First-principles data

[HISS] TaV3Si2C2 (space group P3m1): cell volume V (8 atoms) = 91.88 Å³, volume per atom = 11.48 Å³
[r²SCAN] Sr(OH)F (space group Pmn21): unit cell volume (8 atoms) = 116.6 Å³
[r²SCAN] ThMn7Pt23Au (space group Amm2): conventional cell volume (Z = 2) = 995.2 Å³
[GGA-PBEsol] SrZnCl4 (space group I4_1/a): cell volume V = 588.6 Å³, number of formula units Z = 4
[r²SCAN] ThGe (space group Fm-3m): conventional cell volume (8 atoms) = 226.2 Å³
[HSE] IrZn2Ge (space group P6_3/mmc): cell volume (Z = 2) = 124.2 Å³
[r2SCAN+rVV10] In8As7P (space group F-43m): unit cell volume = 1777 Å³, number of formula units Z = 4, volume per atom = 27.77 Å³
[GGA-PBEsol] aluminum niobate (space group Pnc2): unit cell volume = 120.8 Å³, number of atoms in the cell = 12, volume per atom = 10.07 Å³
[PET-OMat-S (machine-learned potential)] Hf3Sn3N8 (space group R3): unit cell volume (hexagonal axes) = 656.8 Å³, number of formula units Z = 3
[r2SCAN+D3(BJ)-ATM] WSeCl4 (space group P-1): unit cell volume (Z = 2) = 324.0 Å³
[r²SCAN] V2CrMoPt8 (space group Fmmm) (remark: not the ground state; doubtful): cell volume V = 705.2 Å³, number of atoms in the cell = 48
[DFT-LDA] MnTiS2Br2 (space group Pmm2): cell volume = 121.7 Å³, number of formula units Z = 1, volume per atom = 20.28 Å³
[GGA-PBEsol] CsKIn3 (space group I4/mmm): unit cell volume (20 atoms) = 747.2 Å³
[GGA-PBE] Li3AuN4 (space group P4/mmm): conventional cell volume = 89.28 Å³, number of atoms in the cell = 8
[vdW-DF] Mg3RhAg2 (space group P4/mmm): unit cell volume (Z = 1) = 108.8 Å³
[HSE] Al4PBiSb2 (space group P-4m2): cell volume = 219.6 Å³, number of atoms in the cell = 8
[r²SCAN] BaZr2As2 (space group I4/mmm): conventional cell volume (Z = 2) = 267.9 Å³, volume per atom = 26.79 Å³
[MACE-MPA-0 (machine-learned potential)] matlockite-type cerium oxychloride: cell volume = 112.7 Å³, number of formula units Z = 2, volume per atom = 18.79 Å³
[r²SCAN] Pd5Al (space group P-62m): unit cell volume (Z = 1) = 87.96 Å³
[GGA-PBEsol] MnP-type palladium monosilicide: volume of the conventional unit cell = 116.3 Å³, number of formula units Z = 4
[HSE] KSe8 (space group I-4m2): volume of the conventional unit cell = 669.1 Å³, number of formula units Z = 2
[r²SCAN] Pd5TlAs (space group P4/mmm): cell volume V (Z = 1) = 116.0 Å³, volume per atom = 16.57 Å³
[r²SCAN] Ta2Rh2In (space group I4/mmm): unit cell volume = 168.8 Å³, number of atoms in the cell = 10
[MEAM (force field)] PdNi4 (space group R-3m): unit cell volume (hexagonal axes, Z = 3) = 178.7 Å³
[PET-OMat-S (machine-learned potential)] V3Cr3Ga2 (space group Pmm2): unit cell volume (Z = 1) = 103.1 Å³, volume per atom = 12.89 Å³
[PET-OMAD-S (machine-learned potential)] Y3SeS2 (space group P-3m1): volume of the conventional unit cell (Z = 1) = 127.0 Å³
[GFN1-xTB (tight binding)] zinc-blende BP (space group F-43m): volume of the conventional unit cell = 95.75 Å³, number of atoms in the cell = 8
[GGA-PBEsol] IrCuGa4 (space group I422): conventional cell volume (12 atoms) = 182.7 Å³, volume per atom = 15.22 Å³
[GGA-PBEsol] CaRuC (space group P4/nmm): unit cell volume = 111.1 Å³, number of formula units Z = 2
[r2SCAN+U] CaNi2O4 (space group Imma): unit cell volume = 313.6 Å³, number of atoms in the cell = 28
[GGA-PBEsol] Fe2Co4AlGaC2 (space group I4/mmm): volume of the unit cell = 200.5 Å³, number of formula units Z = 2
[r²SCAN] KNaZnS2 (space group C2/c): volume of the unit cell (Z = 4) = 490.0 Å³